## MgCu4O5 in I-4
DFT (PBEsol) results
unit-cell volume (20 atoms): 224.8 Å³
volume per atom: 11.24 Å³

## Nb2Mn3Ge in P63/mmc
DFT (PBEsol) results
cell volume: 159.8 Å³
number of atoms in the cell: 12
volume per atom: 13.32 Å³

## monoclinic nickel(III) phosphate in P21/c
r²SCAN+U results
unit cell volume (24 atoms): 366.2 Å³

## tetragonal LiMnSb in P4/nmm
r²SCAN+rVV10 results
cell volume: 123.4 Å³
number of formula units Z: 2